DFT results

When La₂S₂HF in P6̄m2, #187 is calculated with SCAN, the volume per atom is 18.8 A^3/atom.
When NiRuZnAl in Pmmm is calculated with r²SCAN, the second-order elastic constant C11 is 269 GPa, the second-order elastic constant C12 is 155 GPa, the second-order elastic constant C13 is 156 GPa, the second-order elastic constant C22 is 340 GPa, the second-order elastic constant C23 is 91.0 GPa and the second-order elastic constant C33 is 332 GPa.
When Pd₈Cu₃Au₈ in P1̄, #2 is calculated with r²SCAN, the palladium 4d density of states at the Fermi energy per eV per palladium atom is 0.44, the copper 3d density of states at the Fermi energy per eV per copper atom is 0.095 and the gold 5d density of states at the Fermi energy per eV per gold atom is 0.097.
We ran r²SCAN+U+rVV10 on Ag₂MnCl₄ in I4̄2m, #121 and found that its largest sphere-integrated spin magnetic moment is 4.34 μB.
We ran r²SCAN on Sr₂NiIr₃Ga₄ in P4̄m2, #115 and found that its absorption cross section per unit volume of a small sphere in water from 400 to 700 nm is 18 μm²/μm³ and its absorption cross section per unit volume of a small sphere in water from 700 to 1350 nm is 4.8 μm²/μm³.
When TiPdZn₆ in Amm2, #38 is calculated with r²SCAN (remark: metallic, and in good metals electrons carry most of the heat), the Pugh's ductility index (B/G) is 2.90, the longitudinal sound velocity is 4.58 km s⁻¹, the transverse speed of sound is 2.23 km s⁻¹, the Debye-averaged speed of sound is 2.50 km s⁻¹, the Debye characteristic temperature is 306 K and the minimum phonon thermal conductivity is 0.85 W/(m·K).
When Mg₂WMoO₆ in P2₁/c, #14 is calculated with r²SCAN+U shifted to the HSE06 gap, the computed energy difference ΔE (absorption onset minus band gap) is 0.37 eV, the direct optical absorption onset E_onset at 10 μm⁻¹ is 2.27 eV, the linear absorption coefficient (direct transitions, 589 nm) is 3.0 per μm and the maximum theoretical PV efficiency for a 0.5-micrometer-thick absorber (direct absorption only) is 22.1 %.
When La₂PdAg in P2₁/m, #11 is calculated with r²SCAN, the N(E_F) is 0.90 per eV per atom.
When BiGaTeO₆(0001) surface in P312, #149 (outermost layer half a layer of Bi, subsurface 3 O, from the bulk band edges) is calculated with HSE06, the surface electron affinity (EA) is 2.21 eV.
When aluminum antimonide in R3̄m, #166 (external pressure of 2 GPa) is calculated with WC, the average DOS within approximately ±0.2 eV of the Fermi level is 0.520 states/eV per atom and the average v_F is 13.51 10⁵ m/s.
When CaLa₂Ag₃ in P4/mmm, #123 is calculated with r²SCAN, the imaginary part of the dielectric constant due to interband transitions at 0.5 eV is 54, the imaginary part of the dielectric constant due to interband transitions at 0.75 eV is 41, the imaginary part of the dielectric constant due to interband transitions at 1 eV is 28, the imaginary part of the dielectric constant due to interband transitions at 1.25 eV is 19, the imaginary part of the dielectric constant due to interband transitions at 1.5 eV is 12 and the imaginary part of the dielectric constant due to interband transitions at 2 eV is 9.8.
When MgZr₄Zn in P4/mmm, #123 is calculated with r²SCAN, the N(E_F) is 0.98 per eV per atom.
When M-fergusonite samarium niobate (at 600 kelvin) is calculated with r²SCAN, the lattice component of thermal conductivity (κ_l) is 2.3 W/(m·K), the monoisotopic lattice thermal conductivity is 2.3 W/(m·K), the κ_lat (grain size 100 nm) is 2.1 W/(m·K), the phononic thermal diffusivity is 0.78 mm²/s, the constant-volume heat capacity is 2.96 MJ/(m³ K) and the C_v-weighted anharmonic phonon linewidth as % of frequency is 5.6.
When Pd₆SiSb₂ in P6̄2m, #189 is calculated with r²SCAN, the mean net atomic charge of Pd from Bader analysis is -0.29 e, the mean net atomic charge of Si from Bader analysis is 0.86 e and the mean net atomic charge of Sb from Bader analysis is 0.43 e.
When ZrTaC in R3m, #160 is calculated with HSE06, the bulk elastic modulus is 187 GPa.
When a C dopant on an As site in icosahedral boron arsenide (B₆As) (defect formation energy minimized over growth conditions) is calculated with r²SCAN with HSE06 band edges, the defect formation energy at the valence band maximum (q = 0) is 2.61 eV and the defect formation energy at the valence band maximum (q = -1) is 2.75 eV.